Simulation summary

At the PBEsol level, Na2HgSiS4 in I-42m (remark: without LO-TO splitting) shows a highest Γ-point phonon frequency of 525 1/cm.

At the r²SCAN level, Sr2Al7Si in P-4m2, no. 115 shows a G of 32.4 GPa, a modulus of elasticity in tension of 82.1 GPa, a Poisson's ratio (μ) of 0.27, a crystallographic density Dx of 2.96 g/cm3, an incompressibility K of 58.0 GPa and a universal anisotropic index of 0.27.